Simulation summary

compound; symmetry; case; functional; result
weberite Na₂CuGaF₇; -; -; hybrid DFT (HSE06); highest Cu on-site moment magnitude within atom-centered spheres 0.83 μB
rhombohedral ordered Sn₀.₁₂₅Ge₀.₈₇₅Te; R3m, rhombohedral; Feᵢ defect; the study of a defect (r2SCAN+rVV10, against HSE06's band edges); "mid-gap defect formation energy in the most favourable chemical-potential limit 1.98 eV; interstitial E_f at EF = Eg/2 (elemental chemical potential) 1.87 eV"